Computed values

| compound | space group | theory | result |
|---|---|---|---|
| Zn3BeSi2O8 | R3 | r2SCAN | unit cell volume (hexagonal axes, Z = 9) 1435 Å³ |
| Ta2Nb2Ni5 | Immm | PBEsol | cell volume 243.8 Å³; number of atoms in the cell 18; volume per atom 13.54 Å³ |